Computed values

## RuOsTe4 (space group P2/m), neutral Ru vacancy, 24-atom cell
PBEsol results
calculated HOMO-LUMO energy gap ΔEHL: 0.000 eV